## As2CaV2 (I4/mmm)
r2SCAN results
conventional cell volume (10 atoms): 184.3 Å³

## Ba2MgSr (P4mm)
PBEsol results
conventional cell volume (4 atoms): 189.6 Å³

## VPd7 (I4/mmm)
MEAM (force field) results
conventional cell volume: 233.5 Å³
number of formula units Z: 2

## D019 yttrium trialuminide (P63/mmc)
PET-OMATPES (a learned potential that was trained on r2SCAN), at its own relaxed structure and not DFT's results
conventional cell volume: 156.6 Å³
number of atoms in the cell: 8

## Co5NbNiTi (Pmm2)
r2SCAN results
remark: doubtful
conventional cell volume (Z = 1): 93.57 Å³
volume per atom: 11.70 Å³

## dichromium pentoxide (C2/c)
r2SCAN results
conventional cell volume (Z = 4): 348.3 Å³

## AsCl2Br (P1)
HSE06+D3(BJ) results
conventional cell volume: 126.2 Å³
number of atoms in the cell: 4

## pyrite-type germania
HSE06 results
conventional cell volume (12 atoms): 102.6 Å³

## Y5MgS6 (C2/m)
r2SCAN results
conventional cell volume: 494.4 Å³
number of formula units Z: 2
volume per atom: 20.60 Å³

## Hf3O8Sn (Amm2)
MACE-MPA-0 (machine-learned potential) results
conventional cell volume (Z = 2): 273.7 Å³

## In2MgN4Sn (I-42m)
TM results
conventional cell volume (16 atoms): 236.6 Å³

## C3MoTi3 (Cmcm)
r2SCAN results
conventional cell volume (Z = 4): 315.0 Å³